trigonal Mg<sub>2</sub>Zr<sub>7</sub>N<sub>9</sub> in P-3m1 / r²SCAN / cell volume V: 212.4 Å³ / number of atoms in the cell: 18